PbFCl-type NdSF, Nd monovacancy by r2SCAN with HSE06 band edges (remark: further charges may be stable) => number of unpaired electrons outside 4f shells in charge state +3 0.00, number of unpaired electrons outside 4f shells in charge state +1 0.00, number of unpaired electrons outside 4f shells in charge state -1 0.00, number of unpaired electrons outside 4f shells in charge state -2 1, number of unpaired electrons outside 4f shells in charge state -3 0.00
Ta2Se2S (P21/m) by DFT-r2SCAN => crystallographic density Dx 9.33 g/cm³, formation energy with respect to competing phases 28 meV atom⁻¹, E_coh per atom 5.74 eV/atom, Fermi-level density of states 0.45 per eV per atom
Au2 Ca1 Sn2 (P4/nmm) by DFT-r2SCAN => optical reflectivity R at 450 nm 51 %, optical reflectivity R at 550 nm 51 %, optical reflectivity R at 633 nm 47 %, optical reflectivity R at 650 nm 49 %
K2Cd(SeCN)4·2H2O (C2/c) by r2SCAN+rVV10 => F_vib(50 K) 115 meV atom⁻¹, F_vib(100 K) 110 meV atom⁻¹, F_vib(200 K) 94 meV atom⁻¹, F_vib(298 K) 69 meV atom⁻¹, F_vib(600 K) -39 meV atom⁻¹, F_vib(1000 K) -231 meV atom⁻¹
Cu1 La2 S4 (P2_1/c) by r2SCAN+SOC => undoped electrical conductivity over relaxation time at 900 K 0.00011 ×10¹⁸ per Ω m s
PdSnS (Pca21) by DFT-PBEsol => bulk modulus 113 GPa
Mg2Rh3Al (Cmmm) by DFT-r2SCAN => volume per atom 14.1 Å³/atom
Au1 Ge2 Se2 (C2/m) by r2SCAN+rVV10 => resistivity–mean free path product along the worst axis 143 ×10⁻¹⁶ Ω m²
Mn3 Ni2 O8 (Pmn2_1) by r2SCAN+U => spontaneous magnetization 0.45 T
Nb1 Sn1 V2 (Ama2) by r2SCAN+SOC => mL(Nb) with spins along the c direction -0.006 μ_B
Al1 Ba1 H1 Si1 (P3m1) by DFT-r2SCAN => wavenumber ν̃ of the most intense IR line 870 cm^-1, IR intensity of the most intense mode 3511 km/mol, total integrated IR intensity 7485 km/mol, highest polar LO phonon frequency 1364 cm^-1
Pd8 Te1 (I4/mmm) by r2SCAN, harmonic => single-axis r.m.s. atomic displacement √⟨u²⟩ of Te at T = 298 K (r2SCAN meta-GGA) 0.1045 Å
Cr3 Nb6 O11 (P-3m1) by r2SCAN+U => net spin moment 0.23 μB/atom
Cd2 Hg1 Mg1 S4 (I-42m), -0.8% uniaxial strain along [100] by DFT-HSE06 => calculated Eg (direct) 2.228 eV, median of the optical transition energies 7.036 eV, ΔE vs. the undeformed cell 0.180 meV atom⁻¹, σ_uniaxial (tensile > 0) -0.229 GPa
Heusler Ni2VGa by DFT-r2SCAN => frequency-pressure slope of the highest phonon mode 2.2 cm-1/GPa, Gruneisen parameter of the highest phonon mode 1.95, lowest Grüneisen parameter among modes from 50 cm-1 upward 1.95, modulus of volume elasticity 205 GPa
In4 La1 Ni1 (Cmcm), (100) slab, terminated by In4 La1 Ni1 over In4 La1 Ni1 by DFT-r2SCAN => shift of the outer La atoms toward the vacuum, relative to the slab midplane -0.05 Å, shift of the outer Ni atoms toward the vacuum, relative to the slab midplane -0.24 Å
Ag9 Au2 Pd1 (P4/mmm) by DFT-r2SCAN => formation enthalpy -0.07 eV/atom
SnPb3 (R3m) by DFT-r2SCAN => volume per atom 40.3 Å³/atom
bixbyite In2O3 (Ia-3), C on O's site next to C on O's site by DFT-HSE06 (remark: C_O–C_O(+8) is lower with its parts further apart; C_O–C_O(+8) may not be converged; a level of C_O–C_O may be missing) => metastable transition level (8+/7+) above Ev 0.62 eV, metastable transition level (8+/7+) below Ec 1.98 eV
Ga1 Hf1 Ru2 (P4/mmm) by DFT-r2SCAN => optical absorption per unit volume of a small spherical particle in water between 400 and 700 nm 9.0 μm²/μm³, optical absorption per unit volume of a small spherical particle in water between 700 and 1350 nm 8.8 μm²/μm³
Ag1 Al1 Mg2 Se4 (I-42m), antisite Mg on the Ag sublattice by DFT-HSE06 => donor level (+/0) above Ev 2.86 eV, donor level (+/0) below Ec 0.05 eV
Mn2 O7 Sr4 (P2_1/c) by r2SCAN+U => calculated minimum direct band gap 2.55 eV
As1 Ga4 N2 Sb1 (Pmm2) by WC => calculated E_gap 0.00 eV
Bi1 La1 O3 (C2/c) by DFT-r2SCAN => maximum Pockels coefficient r_max 0.00 pm/V, (n³r)_max 0.00 pm/V, maximum electro-optic figure of merit n³r/ε (ε along the field) 0.00 pm/V
Mo1 Ru2 (P6_3/mmc) by rSCAN => D(E) averaged from about 0.2 eV below to about 0.2 eV above EF 0.924 states/eV per atom
CaCu2Ge (P63/mmc) by DFT-r2SCAN => calculated E_gap 0.00 eV
Au2 B1 (Pnnm) by DFT-HSE06 => calculated E_gap 0.00 eV
Cu2MgSiSe4 (Pmn21), Mg on Si's site by r2SCAN with HSE06 band edges => unpaired-spin count for q = -1 1, unpaired-spin count for q = -2 0.00
Ag1 Cu1 Ge1 Hg1 Te4 (I-4), +1.6% uniaxial strain along [110], other dimensions held by DFT-r2SCAN => ΔE vs. the undeformed cell 1.640 meV atom⁻¹, σ_uniaxial (tensile > 0) 1.166 GPa
As2 Mg1 Ni1 O7 (P2_1/c) by r2SCAN+U => E(VB) − E(VB−1) in the spin channel of the valence-band maximum 0.00 eV
Cu1 Ir1 (C2/m), (100) slab, 10.7 Å film by PET-OMAD-S (machine-learned potential) => surface energy 1.92 J/m^2
NiAlGe (F-43m), +1.6% uniaxial strain along [110] by HSEsol => lowest zone-center optical phonon frequency (negative if imaginary) 209.7 cm^-1